Simulation summary

- trigonal ZnMgSrF6 (P-31c), V_F center, growth conditions giving the lowest defect formation energy: r²SCAN with HSE06 band edges (remark: further charges may be stable) formation energy with Fermi level at valence band top (charge +1) -3.39 eV, formation energy with Fermi level at valence band top (charge 0) 2.44 eV, formation energy with Fermi level at valence band top (charge -1) 8.26 eV
- orthorhombic ScNa2Cl5 (Cmcm): r²SCAN+rVV10 electron mass (along a) 1.6 m_e, electron mass (along b) 9.2 m_e, electron mass (along c) 25 m_e
- NiAs-type NbS (P6_3/mmc), N_S center, 1 out of 18: GFN1-xTB (tight binding) density of states within about 0.4 eV of the Fermi level 1.657 states/eV per atom
- UNiAl (P-62m): DFT-r2SCAN states at Fermi level with spin-orbit coupling 0.71 per eV per atom